Simulation summary

| Compound | Space group | Theory | Unit cell volume (Z = 1) [Å³] | Volume per atom [Å³] |
|---|---|---|---|---|
| AgBa2 | P-3m1 | r²SCAN+SOC | 157.9 | 52.63 |